DFT results

Within AM05, Sc2LiNaS4 (space group No. 123) is found to have a unit cell volume of 143.0 Å³ and a number of atoms in the cell of 8.